Calculations on YCoNiP2 (space group I-4m2) with r²SCAN yield a B_0 of 152 GPa.
Calculations on monoclinic ReW2CrSrNa3O12 (space group P2/c) with r2SCAN+U yield a B_0 of 157 GPa.
Calculations on HfV2O6 (space group Cm) with r2SCAN+U yield a B_0 of 171 GPa.
Calculations on rhombohedral Pt7Ba3B2 (space group R-3m) with r²SCAN yield a B_0 of 123 GPa.
With r²SCAN, we obtain for tetragonal Ni8YCa4Si2 (space group I41/a) a B_0 of 107 GPa.
Calculations on monoclinic Co2Ir4MoTa (space group Pm) (1 + 1 superlattice) with PET-OMat-S (machine-learned potential) yield a B_0 of 285 GPa.
With PET-OMat-S (machine-learned potential), we obtain for cubic InPdRuLi (space group F-43m) a B_0 of 116 GPa.
Calculations on tetragonal Pd5YLaSi2 (space group P4/mmm) with r²SCAN yield a B_0 of 128 GPa.
Calculations on orthorhombic Co4NbZr2Ge4 (space group Imm2) with SevenNet-0 (machine-learned potential) yield a B_0 of 154 GPa.
Calculations on rhombohedral Sn4Cu2Ni (space group R-3m) with MACE-MPA-0 (machine-learned potential) yield a B_0 of 71 GPa.
With PBEsol, we obtain for hexagonal WSc2B6 (space group P6/mmm) a B_0 of 251 GPa.
With PBEsol, we obtain for Sr6Te5Se (space group C2/m) a B_0 of 37 GPa.